First-principles data

W2CoNi6 in C2/m / DFT (r2SCAN) / distance between the nearest tungsten and nickel atoms: 2.48 Å / distance between the nearest tungsten and cobalt atoms: 2.49 Å / closest Ni–Ni contact distance: 2.51 Å
Y3IrO6 in R-3, at T = 300 K / DFT (r2SCAN) / lattice thermal conductivity κ_L in the a direction: 9.5 W/(m·K) / κ_L,b: 9.5 W/(m·K) / lattice thermal conductivity along the c axis: 6.5 W/(m·K)
CaMg2WN4 in Pmn21, n-type carriers / HSE06+SOC / Seebeck coefficient (1e+18 cm⁻³ doping, 600 K): -614 uV/K / Seebeck coefficient (1e+19 cm⁻³ doping, 600 K): -416 uV/K / Seebeck coefficient (1e+20 cm⁻³ doping, 600 K): -225 uV/K / Seebeck coefficient (1e+21 cm⁻³ doping, 600 K): -107 uV/K
Zn4In2As3I5 in Amm2 / DD-r2SCANH with spin-orbit coupling / excess of the smallest direct bandgap over the fundamental bandgap at the DD-r2SCANH level: 0.00 eV
PbB4O7 in Pmn21, Pb self-interstitial (Pb_i), growth conditions giving the lowest defect formation energy / r2SCAN with HSE06 band edges (remark: further charges may be stable) / midgap formation energy: 7.65 eV
Ba2B10O17 in P-1 / r2SCAN0 / formation energy per atom: -2.83 eV atom⁻¹
AgF2H in R-3m / DFT-PBEsol / Hill-averaged shear modulus G_H: 2.96 GPa / E_Hill: 8.70 GPa / C11: 46.68 GPa / C12: 41.50 GPa / C13: 49.54 GPa
ordered Ba0.5Sr0.5InGe in P-3m1 / DFT (r2SCAN) / number of electrons in occupied 5p states per Ba atom: 5.9 / barium 5p band centre (filled states only, Fermi level at zero): -14.04 eV / number of electrons in occupied 5s states per In atom: 1.2 / indium 5s band centre (filled states only, Fermi level at zero): -5.92 eV / number of electrons in occupied 5p states per In atom: 2.4 / indium 5p band centre (filled states only, Fermi level at zero): -2.87 eV
TiVCu4In2 in P4/mmm / DFT (r2SCAN) / resistivity–mean free path product along the worst axis: 38.1 ×10⁻¹⁶ Ω m²
AlWO4 in C2/m / DFT (r2SCAN) / ρ: 7.69 g/cc / formation energy with respect to competing phases: -17 meV/atom / atomization energy per atom: 6.52 eV atom⁻¹; vs measured: density = 7.69 g/cm³ (single crystal)
BaV10O15 in Cmce / r2SCAN+U / ratio of bulk modulus to shear modulus: 1.91 / longitudinal sound velocity v_L: 7.52 km/s / shear sound velocity: 4.17 km/s / average elastic wave velocity v_m: 4.65 km/s / θ_D: 626 K / theoretical minimum κ_L: 1.8 W/(m·K)
PtTe in R-3m, Al-on-Pt substitution (AlPt), substituted fraction x = 1/14 / DFT (LDA) (remark: doubtful: it includes the strain energy of another functional's geometry) / ΔE_sub: 0.26 eV
Mn6Sn2CN in P4/mmm / DFT (r2SCAN) / shear modulus of elasticity: 61.2 GPa / Young modulus: 152 GPa / transverse contraction ratio: 0.24 / ρ: 7.10 g/cc / bulk modulus: 98.9 GPa / universal elastic anisotropy (A_U): 0.14
SmMgIn in P-62m / DFT (r2SCAN) / Sm 5d PDOS at E_F (states/eV/Sm atom): 0.26 / In 5s PDOS at E_F (states/eV/In atom): 0.001 / In 5p PDOS at E_F (states/eV/In atom): 0.084
(001) orthorhombic CuGeO3 surface, O-terminated, with Ge and 2 O beneath, from the bulk band edges / r2SCAN+rVV10 / VBM depth below vacuum: 7.11 eV
Ca5In4Ga in P4/mmm / DFT (r2SCAN) / calculated bandgap: 0.00 eV
YB12H12 in C2/c / hybrid DFT (HSE06) / calculated E_g^dir: 1.67 eV
(10-11) V3Mo3Sb2 surface in R32, terminated by a half-occupied layer of V, with VMoSb beneath / DFT (r2SCAN) / outward shift δz of outer V atoms with respect to mid-slab: -0.37 Å
AgBiPdSe3 in P212121 / r2SCAN+rVV10 / mean atoms-in-molecules (AIM) basin volume for Ag: 20.0 Å3 / mean atoms-in-molecules (AIM) basin volume for Bi: 24.4 Å3 / mean atoms-in-molecules (AIM) basin volume for Pd: 19.6 Å3 / mean atoms-in-molecules (AIM) basin volume for Se: 25.7 Å3
PtTeCl in P42/mmc / r2SCAN+rVV10 / L* value: 77 / a* coordinate in CIELAB color space: -4 / b* coordinate in CIELAB colour space: 5 / CIELAB chroma C*: 6
La6Pd13Cd4 in Im-3m / DFT (r2SCAN) / mean atoms-in-molecules (AIM) basin volume for La: 21.9 Å3 / mean atoms-in-molecules (AIM) basin volume for Pd: 20.7 Å3 / mean atoms-in-molecules (AIM) basin volume for Cd: 20.9 Å3
ordered ReTe0.5SeS0.5 in P-1 / r2SCAN+rVV10 / calculated bandgap: 0.96 eV
ZnIn2SnSb4 in I-42m, n-type carriers / r2SCAN+SOC (remark: The undoped crystal's own electrons and holes change the coefficient by 10 μV/K or more up to 10¹⁹ per cm³ at 600 K and up to 10¹⁹ at 900 K, and the second set's often at heavier doping and lower temperature too. Those values hang on the gap, and on giving electrons and holes the same relaxation time. r2SCAN usually makes a gap too narrow. HSE06 gives these bands a gap of 0.22 eV) / Seebeck coefficient (1e+18 cm⁻³ doping, 300 K): -120 uV/K / Seebeck coefficient (1e+19 cm⁻³ doping, 300 K): -112 uV/K / Seebeck coefficient (1e+20 cm⁻³ doping, 300 K): -54 uV/K
Sr2MnAs2 in Cmc21 / DFT (r2SCAN) / antiferromagnetic-to-paramagnetic transition temperature: 66 K / magnetic transition temperature from mean-field theory (MFT): 223 K / paramagnetic Curie–Weiss temperature: -279 K / spin wave (SW) bandwidth W_SW: 24 meV / maximum spin-wave velocity: 13 km/s
(01-11) alpha-Ta2C surface / DFT (r2SCAN) / work function Φ: 4.46 eV
Ca2NiOsO6 in P21/c / r2SCAN+U / ρ: 6.22 g/cc
rhombohedral LaFeO3 / r2SCAN+U / principal EFG component V_zz at the La site: 10.7 ×10²¹ V/m² / quadrupole asymmetry parameter for lanthanum: 0.00 / magnitude of the La quadrupole coupling constant: 53.4 MHz / highest zero-field quadrupole resonance frequency of the La nuclei: 11.5 MHz / principal EFG component V_zz at the Fe site: 1.09 ×10²¹ V/m² / quadrupole asymmetry parameter for iron: 0.00
Y2Ga9Sn in P4/mmm / DFT (r2SCAN) / electronic density of states N(E_F) with SO coupling: 0.44 per eV per atom
Mn2GeAl in P4/mmm / DFT (LDA) / density of states N(E) averaged over approximately E_F ± 0.2 eV: 1.075 states/eV per atom / Fermi-surface average of v_F: 2.486 10⁵ m/s / spin polarization near the Fermi level: -75.38 % / highest spin moment of any atom: 1.181 μB / magneto-crystalline anisotropy energy per atom (positive values indicate an easy axis): -0.039 meV/atom / magneto-crystalline anisotropy energy (MAE) per volume (positive values favour an easy axis): -0.536 MJ/m³
K2Cu2CrTe4 in C2/m / DFT-PBEsol / formation energy per atom: -0.44 eV atom⁻¹
RbAgBiBr6 in C2 / r2SCAN+rVV10 / distance to the convex hull: 61 meV/atom / atomization energy per atom: 2.60 eV atom⁻¹ / ρ: 4.47 g/cc / spin-orbit-corrected formation energy per atom: -0.839 eV atom⁻¹
CdMgTe (81.25% Cd)/CdTe heterostructure on a (001) CdTe substrate / HSE06+SOC / conduction band offset (CdTe relative to Cd0.8125Mg0.1875Te): -0.170 eV / valence band offset (Cd0.8125Mg0.1875Te relative to CdTe): -0.118 eV / calculated band gap E_g of Cd0.8125Mg0.1875Te: 1.555 eV / calculated band gap E_g of CdTe: 1.266 eV